First-principles data

Calculations on Ir3Pd in R-3m with PBEsol yield a volume of the unit cell (hexagonal axes, Z = 3) of 170.0 Å³.